DFT results

formula, space group, theory, static permittivity
Ca2YW2O8(AsO4), I41/a, r²SCAN, 13.4
Ag3Ni2F7, I4/mmm, r²SCAN+U and HSE06, 18.1
YMo2SbO9, C2/c, r²SCAN, 11.1
AlVSbO6, P42nm, r²SCAN+U and HSE06, 20.9